Simulation summary

Compound & Space group & Method & Inverse range of the screening [Å⁻¹] \\
\hline
BaSrPH & P21/c & a fit to the RPA's screening (on r2SCAN's bands) & 1.18 \\
Ti$_3$GeO$_8$ & P2/m & a fit to the RPA's screening (on r2SCAN's bands) & 1.46 \\
RhBO$_3$ & R$\bar{3}$c & a fit to the RPA's screening (on r2SCAN's bands) & 1.49 \\
MgGa$_2$SiN$_4$ & I$\bar{4}$2m & a fit to the RPA's screening (on r2SCAN's bands) & 1.42 \\